Simulation summary

| Compound | Space group | System | experimental value | Theory | Remark | Result |
|---|---|---|---|---|---|---|
| GdMn₄Al₈ | I4/mmm | - | - | r²SCAN | - | CIELAB lightness L* 75; CIELAB a* 2; CIELAB b* 0.00; C* (CIELAB color) 2 |
| MgZnS₂ | P-4m2 | - | - | HSEsol | - | total (electronic + ionic) dielectric constant 7.3 |
| Li₂CuHgF₆ | P2₁/c | - | - | r²SCAN | - | hull distance 49 meV per atom; atomization energy per atom 3.54 eV per atom; calculated density 5.65 g/cm³; E_form (SOC) -2.251 eV per atom |
| rutile hafnium(IV) oxide | P4₂/mnm | temperature: 300, grain: 20 | HfO2 (phase not stated): thermal conductivity = 1.1 W/(m K) (298 K) | r²SCAN | - | r2SCAN-BTE phonon thermal conductivity at 300 K, maximised over all directions 34.47 W/m·K; average lattice thermal conductivity κL at 300 K without isotope scattering (Boltzmann transport equation, r2SCAN) 26.54 W/m·K; 4-phonon to total scattering rate ratio for heat-carrying modes (phonon BTE, r2SCAN, 300 K) 5.3 %; κ-weighted median phonon MFP (r2SCAN, BTE, 300 K) 54.3 nm; aa component of the lattice thermal conductivity tensor at 300 K (BTE with r2SCAN force constants) 22.34 W/m·K; b-axis κl at T = 300 K obtained by solving the BTE with the r²SCAN functional 22.34 W/m·K |
| Lu2Mn3NiSn4 | C222 | on the lattice of Lu2Mn3NiGe4 | - | v2-sregTM | - | electronic density of states near the Fermi level (within about 0.2 eV) 0.453 states/eV per atom; electron spin polarization in an energy window around EF 7.27 %; maximum site-projected spin moment 2.036 μ_B |
| C₄H₅NO₃ | P2₁2₁2₁ | - | - | r²SCAN+rVV10 shifted to the HSE06 gap | - | photon energy at which the direct absorption coefficient reaches 1 μm⁻¹ 5.83 eV; theoretical offset of the absorption onset above the band gap 0.00 eV; photon energy at which the direct absorption coefficient reaches 10 μm⁻¹ 5.84 eV; direct absorption coefficient at 589 nm 0.00 per μm; ideal solar conversion efficiency of a 0.5 micron thick PV cell without phonon-assisted absorption 0.0 % |
| GaAl₃P₄ | P-43m | negative charge carriers (e⁻) | - | HSE06+SOC | - | maximum PF/τ at 300 K 8.9 ×10¹⁰ W/(m K² s); maximum PF/τ at 600 K 27 ×10¹⁰ W/(m K² s); maximum PF/τ at 900 K 58 ×10¹⁰ W/(m K² s) |
| KHfS₂F | P2₁/m | Hf-site vanadium, at the chemical potential limit most favorable to the defect | - | r²SCAN with HSE06 band edges | - | defect formation energy of the -1 charge state for EF at the valence band edge 2.50 eV; defect formation energy of the -2 charge state for EF at the valence band edge 5.21 eV |
| LaRuSn₂ | P2₁/m | - | - | r²SCAN | - | worst-axis ρ0λ 43.1 ×10⁻¹⁶ Ω m² |
| Ag₂CdSiTeSe₃ | Cm | point defect Tm_Cd, at the chemical potential limit most favorable to the defect | - | r²SCAN+rVV10 with HSE06 band edges | - | formation energy with the Fermi level at midgap 1.41 eV |
| HfAlN | P4/nmm | - | - | PBEsol | - | formation energy per atom -1.08 eV per atom |
| TlSbO₂ | C2/c | calculated at 300 K | - | r²SCAN+rVV10 | - | median MFP of heat-carrying phonons 13 nm; median speed of heat-carrying phonons 1.7 km s⁻¹; median phonon lifetime (heat-carrying modes) 11 ps |
| NiRhAu2 | P4mm | - | - | r²SCAN | - | bulk modulus B 179 GPa |
| ZrFe₂B₂ | I4/mmm | - | - | r²SCAN | - | hyperbolic bandwidth 0.00 eV; mean interband ε″ (800–2500 nm) 42 |
| Sr₃InO | Pm-3m | point defect Cd_In, sublattice concentration 1/8 | - | r²SCAN | doubtful | substitutional energy 0.88 eV |
| Sc₂Ge | P4/nmm | - | - | r²SCAN | - | volume 20.6 A^3/atom |
| dithorium trisulfide | Pnma | - | - | HSE06 | - | theoretical band gap 0.00 eV |
| β-gallium monosulfide | - | point defect N_S | - | r²SCAN+rVV10 with HSE06 band edges | - | no. of unpaired electrons for defect charge 0 1; no. of unpaired electrons for defect charge -1 0.00 |
| Hg2Zn2S3Se | Cm | - | - | SOGGA11 | - | formation energy per atom -0.38 eV per atom |
| RuO2 | C2/m | +1% biaxial strain in the (001) plane | - | MACE-MPA-0 (machine-learned potential) | - | E_strain 1.461 meV per atom; average in-plane stress (tensile positive) 2.067 GPa |
| BiPd₂O₄ | I4₁/a | - | - | r²SCAN | - | unscreened Drude plasma energy 1.53 eV; lowest principal unscreened plasma frequency 0.44 eV; solar-weighted absorptance of an optically thick sample 68 %; visible light transmission (VLT) through a 10 nm film 61 %; hyperbolic bandwidth 0.31 eV; mean interband ε″ (800–2500 nm) 6.0 |
| CsErZnSe₃ | Cmcm | calculated at 300 K | - | r²SCAN+rVV10 | - | frequency below which phonons contribute 50% of κL 40 cm-1; frequency below which phonons contribute 90% of κL 102 cm-1 |
| Pr4O4Se3 | Amm2 | - | - | r²SCAN | - | maximum longitudinal piezoelectric modulus e 1.03 C m⁻²; unsigned hydrostatic piezo coefficient dh 0.6 pC/N; largest longitudinal piezoelectric voltage constant 171 mV m/N; largest squared electromechanical coupling coefficient for thickness vibration 4.1 %; maximum thickness-shear electromechanical coupling coefficient k² 35.9 %; largest thin-film piezoelectric coefficient e31,f 2.29 C m⁻² |
| D019 Ti3In | P63/mmc | - | - | linear response in r²SCAN | - | EPC constant λ 0.31 |
| MnPd₅ | P-62m | - | - | r²SCAN | - | bulk modulus B 168 GPa |
| α-stannous telluride | - | negative charge carriers (e⁻) | - | r²SCAN+SOC | The undoped crystal's own electrons and holes change the coefficient by 10 μV/K or more up to 10¹⁸ per cm³ at 300 K, up to 10¹⁹ at 600 K and up to 10²⁰ at 900 K, and the second set's often at heavier doping and lower temperature too. Those values, of which some even have their sign reversed, hang on the gap, and on giving electrons and holes the same relaxation time. r2SCAN usually makes a gap too narrow. HSE06 gives these bands a gap of 0.23 eV | Seebeck coefficient at 600 K and a carrier concentration of 1e+20 cm⁻³ -175 μV K⁻¹; Seebeck coefficient at 600 K and a carrier concentration of 1e+21 cm⁻³ -116 μV K⁻¹ |
| YRh₄In₆ | I-42m | - | - | r²SCAN | - | intraband plasma frequency 2.73 eV; Fermi-surface rms average of vF 3.35 ×10⁵ m/s; λ × ρ0 24.4 ×10⁻¹⁶ Ω m²; lowest plasma frequency ωp 2.26 eV; ωp,max 2.94 eV; resistivity scaling figure of merit ρλ for the best axis 21.7 ×10⁻¹⁶ Ω m² |
| Ca₆Ge₂ON | Fm-3m | - | - | r²SCAN | - | N-site Vzz 0.00 ×10²¹ V/m² |
| AgCuIn₂Sn₂S₈ | Imm2 | - | - | r²SCAN | - | powder SHG coefficient 25.2 pm/V; maximum second-order NLO coefficient d for co-polarized fundamental and SH waves 35.5 pm/V; Miller's delta 0.067 pm/V |
| La₄Ga₂Si₅ | P2/m | - | - | r²SCAN | - | ε1 at 633 nm -1.0; optical dielectric constant (imaginary part, 633 nm) 20 |
| Sr₂Mg₃O₅ | Pmmn | - | - | r²SCAN | - | volume 12.7 A^3/atom |
| Hf₆RuZn | I4/mmm | - | - | r²SCAN | - | formation energy per atom -0.22 eV per atom |